DFT results

Q: What does r²SCAN+rVV10 give for Na3BF6 (space group Fm-3m) (remark: without LO-TO splitting)?
A: The highest-frequency Γ mode without LO–TO splitting is 656 cm^-1.

Q: What does r²SCAN give for sodium bismuth fluoride (space group R-3m) (remark: without LO-TO splitting)?
A: The highest-frequency Γ mode without LO–TO splitting is 435 cm^-1.